r²SCAN run on orthorhombic Cu3LiV3 [Cmmm, orthorhombic] finished: conventional cell volume (28 atoms) = 355.0 Å³, volume per atom = 12.68 Å³
r²SCAN+rVV10 run on trigonal Ge5Te6 [P-3m1, trigonal] finished: conventional cell volume (11 atoms) = 299.4 Å³
LDA run on tetragonal GeS2Sc4Si [I-4m2, tetragonal] finished: conventional cell volume = 288.5 Å³, number of formula units Z = 2
r²SCAN0+SOC run on monoclinic ordered ZnS0.75Te0.125Se0.125 [Pm, monoclinic] finished: conventional cell volume = 335.7 Å³, number of atoms in the cell = 16, volume per atom = 20.98 Å³
r²SCAN run on tetragonal Au4Bi4Sr [I4/m, tetragonal] finished: conventional cell volume = 496.5 Å³, number of formula units Z = 2
r²SCAN run on orthorhombic CdHg6Se4Te8Zn5 [Fmm2, orthorhombic] finished: conventional cell volume = 2909 Å³, number of atoms in the cell = 96
PBEsol run on cristobalite-type GeO2 [P41212, tetragonal] finished: conventional cell volume = 176.8 Å³, number of atoms in the cell = 12
r²SCAN+rVV10 run on tetragonal CsH2NaSe2 [I4/m, tetragonal] finished: conventional cell volume = 599.0 Å³, number of formula units Z = 4, volume per atom = 24.96 Å³
PBE run on In2Ga3AlSb6 [P3m1] finished: conventional cell volume (12 atoms) = 386.2 Å³
HSE06 run on monoclinic AsInTe3 [P21/c, monoclinic] finished: conventional cell volume = 734.8 Å³, number of formula units Z = 4
PET-OMAD-S (machine-learned potential) run on hexagonal HgNaP [P63mc, hexagonal] finished: conventional cell volume = 150.7 Å³, number of atoms in the cell = 6
rev-vdW-DF2 run on Sn2CdO3 [P4/nmm] finished: conventional cell volume (12 atoms) = 228.2 Å³
HSE06+D3 run on orthorhombic Bi2S2Se [Pnma, orthorhombic] finished: conventional cell volume (20 atoms) = 497.6 Å³, volume per atom = 24.88 Å³
r²SCAN run on hexagonal CoTe [P63/mmc, hexagonal] finished: conventional cell volume = 68.97 Å³, number of atoms in the cell = 4
HISS run on CdCN2 [I-4m2] finished: conventional cell volume (Z = 2) = 132.8 Å³
PET-MAD-S 1.6+D3(BJ) (machine-learned potential) run on tetragonal ordered CdSi0.5Ge0.5As2 [I-4, tetragonal] finished: conventional cell volume = 387.4 Å³, number of atoms in the cell = 16